{"compound": "Ge2ON2", "space_group": "No. 36", "system": "Ge on the N site", "method": "r2SCAN with HSE06 band edges", "emission linewidth at 300 K for hole capture by the -1 charge state [eV]": 0.51}
{"compound": "DyPS4", "space_group": "No. 142", "system": "N dopant on a S site, 32g site at (0.07, 0.0, 0.84)", "method": "r2SCAN with HSE06 band edges", "emission bandwidth at 300 K for electron capture by a center of charge 0 [eV]": 0.50}
{"compound": "AlGaZnO4", "space_group": "No. 74", "system": "O vacancy, 8i Wyckoff site with reduced coordinates (0.23, 0.25, 0.02)", "method": "r2SCAN with HSE06 band edges", "remark": "further charges may be stable", "emission linewidth at 300 K for hole capture by the +1 charge state [eV]": 0.67}
{"compound": "barium metaniobate", "space_group": "No. 55", "system": "Co dopant on a Nb site", "method": "r2SCAN with HSE06 band edges", "emission bandwidth at 300 K for electron capture by a center of charge -1 [eV]": 0.59}
{"compound": "YTbRb2O4", "space_group": "No. 164", "system": "Rb vacancy", "method": "r2SCAN with HSE06 band edges", "remark": "further charges may be stable", "emission bandwidth at 300 K for electron capture by a center of charge 0 [eV]": 0.58}
{"compound": "GeTe2O6", "space_group": "No. 14", "system": "Te vacancy", "method": "r2SCAN with HSE06 band edges", "emission bandwidth at 300 K for electron capture by a center of charge 0 [eV]": 0.86}
{"compound": "Rb3GePSe7", "space_group": "No. 2", "system": "Ge vacancy", "method": "r2SCAN+rVV10 with HSE06 band edges", "remark": "further charges may be stable", "emission linewidth at 300 K for hole capture by the -2 charge state [eV]": 0.35}
{"compound": "TaGaSrO5", "space_group": "No. 15", "system": "La dopant on a Sr site", "method": "r2SCAN with HSE06 band edges", "remark": "further charges may be stable", "emission linewidth at 300 K for hole capture by the 0 charge state [eV]": 0.63}
{"compound": "AgAlGe2O6", "space_group": "C2/c", "system": "Ag vacancy", "method": "r2SCAN with HSE06 band edges", "remark": "further charges may be stable", "emission bandwidth at 300 K for electron capture by a center of charge 0 [eV]": 0.61}
{"compound": "BaAl4S7", "space_group": "Pmn21", "system": "S on Al's site, site 4b at 0.25 0.18 0.42", "method": "r2SCAN with HSE06 band edges", "remark": "further charges may be stable", "emission linewidth at 300 K for hole capture by the -3 charge state [eV]": 0.44}
{"compound": "GaMg2CuS4", "space_group": "No. 121", "system": "Co dopant on a Mg site", "method": "r2SCAN with HSE06 band edges", "remark": "further charges may be stable", "emission linewidth at 300 K for hole capture by the -1 charge state [eV]": 0.28}
{"compound": "Te2SO7", "space_group": "No. 31", "system": "Cl dopant on an O site, 4b site (0.24, 0.91, 0.87)", "method": "r2SCAN+rVV10 with HSE06 band edges", "emission linewidth at 300 K for hole capture by the 0 charge state [eV]": 0.75}
{"compound": "BaSi4O9", "space_group": "No. 150", "system": "Ba vacancy", "method": "r2SCAN with HSE06 band edges", "remark": "further charges may be stable", "emission bandwidth at 300 K for electron capture by a center of charge -1 [eV]": 0.89}
{"compound": "BiAgSCl2", "space_group": "No. 63", "system": "Ni dopant on a Bi site", "method": "r2SCAN with HSE06 band edges", "emission linewidth at 300 K for hole capture by the -2 charge state [eV]": 0.40}
{"compound": "SrGa2Si2O8", "space_group": "C2/c", "system": "Ga on Si's site, site 8f at 0.14 0.42 0.9", "method": "r2SCAN with HSE06 band edges", "remark": "From another starting structure this defect rearranged the whole cell, so a lower form exists, its energies are upper limits, and its levels may be wrong", "emission bandwidth at 300 K for electron capture by a center of charge 0 [eV]": 0.73}
{"compound": "Sr4Zr3TiO12", "space_group": "P-1", "system": "Al on Ti's site", "method": "r2SCAN with HSE06 band edges", "remark": "further charges may be stable", "emission bandwidth at 300 K for electron capture by a center of charge 0 [eV]": 0.70}
{"compound": "BiBaBS4", "space_group": "No. 12", "system": "La dopant on a Ba site", "method": "r2SCAN with HSE06 band edges", "remark": "further charges may be stable", "emission bandwidth at 300 K for electron capture by a center of charge +2 [eV]": 0.39}
{"compound": "Cs2Ac2ZrSe6", "space_group": "C2/m", "system": "Se vacancy, site 8j at 0.21 0.15 0.69", "method": "r2SCAN+rVV10 with HSE06 band edges", "remark": "further charges may be stable", "emission linewidth at 300 K for hole capture by the +1 charge state [eV]": 0.41}
{"compound": "NaAuI4O12", "space_group": "No. 1", "system": "Na vacancy", "method": "r2SCAN with HSE06 band edges", "emission bandwidth at 300 K for electron capture by a center of charge 0 [eV]": 0.63}
{"compound": "La2Ag2O2TeSe", "space_group": "P4mm", "system": "O vacancy", "method": "r2SCAN with HSE06 band edges", "remark": "further charges may be stable", "emission bandwidth at 300 K for electron capture by a center of charge +2 [eV]": 0.40}
{"compound": "zirconium germanate", "space_group": "No. 88", "system": "Nb dopant on a Zr site", "method": "r2SCAN with HSE06 band edges", "emission linewidth at 300 K for hole capture by the 0 charge state [eV]": 0.62}
{"compound": "Zn4O9As2", "space_group": "No. 14", "system": "O vacancy, Wyckoff position 4e at (0.49, 0.17, 0.01)", "method": "r2SCAN with HSE06 band edges", "remark": "further charges may be stable", "emission linewidth at 300 K for hole capture by the 0 charge state [eV]": 0.64}
{"compound": "columbite magnesium niobate", "system": "H in an interstitial position", "method": "hybrid DFT (HSE06)", "emission linewidth at 300 K for hole capture by the 0 charge state [eV]": 0.73}
{"compound": "ordered Mg0.5Zn0.5S", "space_group": "No. 26", "system": "Nd dopant on a Zn site", "method": "r2SCAN with HSE06 band edges", "remark": "further charges may be stable", "emission linewidth at 300 K for hole capture by the 0 charge state [eV]": 0.35}
{"compound": "sapphire (alumina)", "system": "Sn dopant on an Al site", "method": "r2SCAN with HSE06 band edges", "remark": "further charges may be stable", "emission linewidth at 300 K for hole capture by the -1 charge state [eV]": 0.81}
{"compound": "SiAs4Se8", "space_group": "No. 216", "system": "Sn dopant on an As site", "method": "r2SCAN+rVV10 with HSE06 band edges", "emission linewidth at 300 K for hole capture by the -1 charge state [eV]": 0.25}
{"compound": "NiAs-type barium oxide", "space_group": "No. 194", "system": "K dopant on a Ba site", "method": "r2SCAN with HSE06 band edges", "emission bandwidth at 300 K for electron capture by a center of charge 0 [eV]": 0.48}
{"compound": "ZnSeO3", "space_group": "Pnma", "system": "interstitial H", "method": "r2SCAN with HSE06 band edges", "emission linewidth at 300 K for hole capture by the 0 charge state [eV]": 0.73}
{"compound": "SnB4O7", "space_group": "Pmn21", "system": "interstitial Sn", "method": "r2SCAN with HSE06 band edges", "remark": "further charges may be stable", "emission bandwidth at 300 K for electron capture by a center of charge +4 [eV]": 0.80}
{"compound": "BaTa2V2O11", "space_group": "R-3m", "system": "O vacancy, site 9d at 0.5 0 0.5", "method": "r2SCAN with HSE06 band edges", "remark": "further charges may be stable; By its imaginary polar vibration the perfect crystal would distort at 0 K, and these numbers are for the undistorted form", "emission linewidth at 300 K for hole capture by the +1 charge state [eV]": 0.80}
{"compound": "ZrSi2O6", "space_group": "C2/c", "system": "P on Si's site", "method": "r2SCAN with HSE06 band edges", "remark": "further charges may be stable", "emission linewidth at 300 K for hole capture by the 0 charge state [eV]": 0.75}
{"compound": "Cd3BeSe4", "space_group": "P-43m", "system": "V on Cd's site", "method": "r2SCAN+rVV10 with HSE06 band edges", "emission linewidth at 300 K for hole capture by the 0 charge state [eV]": 0.37}